Crystal  Symmetry  Method  Direct-transition absorption coefficient α(589 nm) [per μm]  Photovoltaic efficiency limit of a 0.5 μm film from direct optical transitions [%]
ZnIn2Se4  Fd-3m  r2SCAN+rVV10 shifted to the HSE06 gap  4.8  21.5
Ba2AuBi  Fm-3m  r2SCAN+rVV10 shifted to the HSE06 gap  34  17.8